Calculated properties

## Al5S2Cl (space group P3m1)
r2SCAN+rVV10 results
unit cell volume (Z = 1): 171.0 Å³

## KAs4O6Cl (space group Fmm2)
vdW-DF3-opt2 results
unit cell volume: 1057 Å³
number of atoms in the cell: 48
volume per atom: 22.02 Å³

## As4 Si1 Sn1 Zn2 (space group I-42m)
hybrid DFT (HSE06) results
unit cell volume: 374.9 Å³
number of atoms in the cell: 16

## Pt3 Ru1 (space group R-3m)
DFT-LDA results
unit cell volume (hexagonal axes): 344.2 Å³
number of atoms in the cell: 24

## Ca2 Co1 O6 W1 (space group Fm-3m)
DFT (r2SCAN) results
unit cell volume (Z = 4): 472.7 Å³
volume per atom: 11.82 Å³

## Ru2 Y1 Zn3 (space group P6/mmm)
DFT (PBEsol) results
unit cell volume: 96.35 Å³
number of formula units Z: 1

## Br2 Cl3 Cs2 I1 S1 (space group Fmm2)
DFT (r2SCAN) results
unit cell volume (36 atoms): 1240 Å³

## HfZr5In6 (space group Immm)
DFT (r2SCAN) results
unit cell volume (Z = 2): 523.9 Å³

## Hf2 S3 Se3 Zr1 (space group Cm)
rev-vdW-DF2 results
unit cell volume: 425.2 Å³
number of atoms in the cell: 18

## Al3 Ir1 Rh2 (space group P4/mmm)
LAK results
unit cell volume (6 atoms): 81.36 Å³

## In5 Lu3 (space group Cmmm)
DFT (r2SCAN) results
unit cell volume: 387.8 Å³
number of formula units Z: 2
volume per atom: 24.24 Å³

## C3 N2 Nb2 Ti3 (space group P63mc)
DFT (r2SCAN) results
unit cell volume: 206.6 Å³
number of atoms in the cell: 20